Calculated properties

We ran DFT (r2SCAN) on LaMg2In2 (space group P4/nmm, no. 129) and found that its absorption cross section per unit volume of a small sphere in water from 400 to 700 nm is 15 μm²/μm³ and its absorption cross section per unit volume of a small sphere in water from 700 to 1350 nm is 5.3 μm²/μm³.